orthorhombic Sr3Zr2SnO9 (space group Cmmm) by PBEsol → unit-cell volume (Z = 2) 417.5 Å³
Hf2N (space group I41/amd) by optPBE-vdW → unit-cell volume (Z = 4) 188.9 Å³
RbKCaH4 (space group I4mm) by r2SCAN → unit-cell volume 285.6 Å³, number of atoms in the cell 14
cubic TiMnCoSn (space group F-43m) by BEEF-vdW → unit-cell volume (16 atoms) 224.9 Å³
monoclinic Ca2Nb2O7 (space group C2/m) by r2SCAN+D3(BJ) → unit-cell volume (22 atoms) 348.0 Å³
Sn6O (space group P-31m) by CHGNet 0.3.0 (machine-learned potential) → unit-cell volume 173.4 Å³, number of formula units Z 1, volume per atom 24.77 Å³
tetragonal Tl2Ba2CuO6 by r2SCAN → unit-cell volume (Z = 2) 352.2 Å³
Ca2Pd2In (space group C2/c) by HSE06 → unit-cell volume 467.0 Å³, number of atoms in the cell 20
Ti2WAl (space group Fm-3m) by PBEsol → unit-cell volume (16 atoms) 249.4 Å³
LiAg2NbSe2S2 (space group P2) by PBEsol → unit-cell volume 218.1 Å³, number of atoms in the cell 8
orthorhombic BaMg4Ag (space group Pmma) by r2SCAN → unit-cell volume (Z = 2) 333.4 Å³
trigonal Ti3VC2Ge2 (space group P3m1) by r2SCAN → unit-cell volume 103.0 Å³, number of atoms in the cell 8, volume per atom 12.88 Å³
orthorhombic Mg2LaZnHg (space group Cmcm) by HSE06 → unit-cell volume (20 atoms) 490.1 Å³
rhombohedral BaGa2H6 (space group R3m) by rVV10 → unit-cell volume (hexagonal axes, Z = 3) 431.9 Å³
monoclinic Li2CO3 by PET-OMAD-S (machine-learned potential) → unit-cell volume 233.5 Å³, number of formula units Z 4
cubic RbKHgTe (space group F-43m) by AM05 → unit-cell volume (16 atoms) 582.6 Å³